Q: What does r²SCAN give for the (001) surface of NiIr2 (space group Immm) (ending in half a plane of Ni over Ir)?
A: The tensile surface stress τ averaged over in-plane directions is 2.1 N/m.

Q: What does r²SCAN+rVV10 give for a (101) slab of SnSbSe3 (space group P2_1/m) (top layer SnSe, then Se)?
A: The tensile surface stress τ averaged over in-plane directions is -0.4 N/m.